DFT results

MgTh8S17 (space group C2/m) by r2SCAN meta-GGA → energy above hull 0.0 meV/atom, cohesive energy 6.09 eV/atom, density 6.37 g/cm³, formation energy with spin-orbit coupling -2.265 eV/atom